Calculated properties

crystal & space group & functional & remark & result \\
\hline
gamma'-MoC & P63/mmc & GGA-PBE & - & unit cell volume (Z = 4) 83.94 Å³; volume per atom 10.49 Å³ \\
alpha-Gd$_{2}$S$_{3}$ & - & HSE06 hybrid DFT & - & unit cell volume (Z = 4) 443.6 Å³ \\
Nb2Ni3Al & P63/mmc & r2SCAN meta-GGA & - & conventional cell volume 160.2 Å³; number of atoms in the cell 12 \\
Sr2ScIn3O8 & R-3m & HSE06 hybrid DFT & - & volume of the conventional unit cell (hexagonal axes, 42 atoms) 624.1 Å³ \\
high-pressure rhombohedral KO$_{3}$Cl & - & MACE-MPA-0 (machine-learned potential) & doubtful: it relaxed to a cell whose proportions differ from the given one's by over 8% & unit cell volume (hexagonal axes) 284.1 Å³; number of atoms in the cell 15; volume per atom 18.94 Å³ \\
MgCuN & F-43m & PET-OMat-S (machine-learned potential) & - & volume of the unit cell 136.2 Å³; number of formula units Z 4 \\
rhombohedral KAgC$_{2}$N$_{2}$ & R$\bar{3}$m, no. 166 & r2SCAN meta-GGA & - & unit cell volume (hexagonal axes, 18 atoms) 416.2 Å³ \\
orthorhombic BaMg$_{2}$Ge$_{2}$ & Fmmm, no. 69 & GGA-PBEsol & - & cell volume (20 atoms) 484.0 Å³ \\
SnSi & Pmma & PET-OMAD-S (machine-learned potential) & - & unit cell volume (8 atoms) 212.7 Å³; volume per atom 26.59 Å³ \\
rhombohedral CuRhS$_{2}$ & R$\bar{3}$m, no. 166 & r²SCAN+D3(BJ)-ATM+SOC & - & unit-cell volume (hexagonal axes) 215.6 Å³; number of atoms in the cell 12; volume per atom 17.97 Å³ \\
CdI2-type HfSe$_{2}$ & - & HSE06+D3(BJ) & - & volume of the unit cell (Z = 1) 70.20 Å³ \\
Sc3SbBi2 & P-3m1 & HSE06 hybrid DFT & - & unit cell volume (6 atoms) 158.2 Å³ \\
monoclinic Rb$_{6}$AuH$_{2}$Cl$_{3}$ & C2/m, no. 12 & r²SCAN+rVV10 & - & unit-cell volume 808.1 Å³; number of atoms in the cell 24; volume per atom 33.67 Å³ \\
Ca4Cu & C2/m & r2SCAN meta-GGA & - & volume of the conventional unit cell (Z = 4) 699.6 Å³ \\
hexagonal BaAu$_{2}$Al$_{3}$ & P6/mmm, no. 191 & BLYP & - & unit cell volume (Z = 1) 138.5 Å³; volume per atom 23.08 Å³ \\
triclinic La$_{17}$Sc$_{6}$SbO$_{36}$ & P1, no. 1 & GGA-PBEsol & - & unit-cell volume 965.4 Å³; number of atoms in the cell 60 \\
orthorhombic KHg(OCN)$_{3}$ & Pnma, no. 62 & HSE06 hybrid DFT & - & unit cell volume 772.2 Å³; number of formula units Z 4; volume per atom 17.55 Å³ \\
orthorhombic Pb$_{2}$SnS$_{3}$ & Immm, no. 71 & r2SCAN meta-GGA & - & cell volume V 311.8 Å³; number of atoms in the cell 12; volume per atom 25.98 Å³ \\
trigonal Sc$_{3}$Ru$_{2}$Rh & P$\bar{3}$m1, no. 164 & DFT-LDA & - & unit cell volume 92.72 Å³; number of atoms in the cell 6 \\
trigonal La$_{2}$Ga$_{6}$Al & P$\bar{3}$m1, no. 164 & r2SCAN meta-GGA & - & unit cell volume 184.7 Å³; number of formula units Z 1 \\
tetragonal Fe$_{5}$Te$_{4}$ & I4/m, no. 87 & GGA-PBEsol & - & unit cell volume (18 atoms) 326.0 Å³; volume per atom 18.11 Å³ \\
monoclinic K$_{2}$SrZn$_{2}$SeS$_{3}$ & Cm, no. 8 & GGA-PBEsol & - & unit cell volume 454.0 Å³; number of formula units Z 2; volume per atom 25.22 Å³ \\
hexagonal KPd$_{2}$Cu$_{3}$ & P6/mmm, no. 191 & r2SCAN meta-GGA & - & cell volume 100.3 Å³; number of formula units Z 1; volume per atom 16.71 Å³ \\
tetragonal SrCa$_{2}$NSb & P4/mmm, no. 123 & PET-OMAD-S+D3(BJ) (machine-learned potential) & - & cell volume V (5 atoms) 113.9 Å³; volume per atom 22.79 Å³ \\